First-principles data

## LaPd7As2 (space group I4/mmm)
r²SCAN results
shear elastic modulus: 34.0 GPa
elastic modulus: 93.9 GPa
ν: 0.38
calculated density: 9.76 g/cm^3
bulk modulus: 133 GPa
Ranganathan–Ostoja-Starzewski anisotropy index: 0.18

## Sr2RhIr (space group Amm2)
r²SCAN results
shear elastic modulus: 24.0 GPa
elastic modulus: 63.3 GPa
ν: 0.32
calculated density: 7.05 g/cm^3
bulk modulus: 54.2 GPa
Ranganathan–Ostoja-Starzewski anisotropy index: 1.2

## Cu2PtO5 (space group C2/c)
r²SCAN results
shear elastic modulus: 73.9 GPa
elastic modulus: 195 GPa
ν: 0.32
calculated density: 8.15 g/cm^3
bulk modulus: 180 GPa
Ranganathan–Ostoja-Starzewski anisotropy index: 0.47

## LiLa5Si4ON10 (space group P1)
r²SCAN results
shear elastic modulus: 77.2 GPa
elastic modulus: 196 GPa
ν: 0.27
calculated density: 5.60 g/cm^3
bulk modulus: 141 GPa
Ranganathan–Ostoja-Starzewski anisotropy index: 0.29

## BaCa2MgPt (space group P4/mmm)
r²SCAN results
shear elastic modulus: 17.1 GPa
elastic modulus: 43.6 GPa
ν: 0.27
calculated density: 4.26 g/cm^3
bulk modulus: 32.3 GPa
Ranganathan–Ostoja-Starzewski anisotropy index: 0.77

## Ca2NiF6 (space group P42/mnm)
r2SCAN+U results
shear elastic modulus: 28.9 GPa
elastic modulus: 77.9 GPa
ν: 0.35
calculated density: 3.30 g/cm^3
bulk modulus: 85.0 GPa
Ranganathan–Ostoja-Starzewski anisotropy index: 2.7

## Pd2Cu3 (space group C2/m)
r²SCAN results
shear elastic modulus: 49.2 GPa
elastic modulus: 135 GPa
ν: 0.37
calculated density: 10.3 g/cm^3
bulk modulus: 171 GPa
Ranganathan–Ostoja-Starzewski anisotropy index: 1.8

## Cu2SiF8 (space group C2/m)
r2SCAN+U+rVV10 results
shear elastic modulus: 25 GPa
elastic modulus: 63 GPa